| Formula | Symmetry | Method | Result |
|---|---|---|---|
| RbCdSb | #194 | HSE06 | calculated least direct gap 0.75 eV; calculated band gap with spin-orbit coupling 0.53 eV; calculated least direct gap with spin-orbit coupling 0.53 eV |
| ordered Hg0.5Cd0.5Po | #62 | HSE06+D3 | calculated least direct gap 0.16 eV; density 8.89 g/cm³; energy above competing phases 19 meV/atom |
| C17H40N8O10 | C2 | HSE06 | calculated least direct gap 6.29 eV; calculated band gap with spin-orbit coupling 6.29 eV |
| K2NbBr4Cl2 | #12 | HSE06 | calculated least direct gap 1.65 eV |